DFT results

r2SCAN (Freysoldt) gives HfO2:La with a 3-fold VO beside the dopant (Δμ(O) = −2 eV) (remark: Fermi level 2 eV below the conduction edge) a formation energy E_f of 3.90 eV.